First-principles data

Crystal & Space group & Functional & Net spin moment (with spin-orbit coupling) [μB per formula unit] \\
\hline
Na4Pd3PaO8 & C2/m, monoclinic & DFT (r2SCAN) & 0.99 \\
Y6Co2Te & Immm, orthorhombic & DFT (r2SCAN) & 0.11 \\
Hf2Zr7Rh2 & C2/m, monoclinic & DFT (r2SCAN) & 0.11 \\
NiCo5Te8 & F-43m & DFT (r2SCAN) & 1.35 \\
Y6IrCl10 & P-1, triclinic & r2SCAN+rVV10 & 0.90 \\
V12Ge3Sb & Pmmm, orthorhombic & DFT (r2SCAN) & 0.60 \\
Ca4SiBi & C2/c & DFT (r2SCAN) & 0.39 \\
Sc6Au2CO & Fm-3m, cubic & DFT (r2SCAN) & 1.38 \\
LiPu4O12 & C2/m & DFT (r2SCAN) & 8.49 \\
CaScPu2O8 & P2, monoclinic & r2SCAN+U & 4.78 \\
Ca2PtGa & P21/m & DFT (r2SCAN) & 0.25 \\
Li4Co3Ti3Sn2O16 & Cm, monoclinic & r2SCAN+U & 1.01 \\
Ca8IrBi2 & C2/m, monoclinic & DFT (r2SCAN) & 1.39 \\
Ti2IrGa & F-43m & DFT (r2SCAN) & 2.02 \\
pyrochlore Lu2Ir2O7 & - & DFT (r2SCAN) & 1.36 \\
La6Co13Tl & I4/mcm, tetragonal & DFT (r2SCAN) & 20.48 \\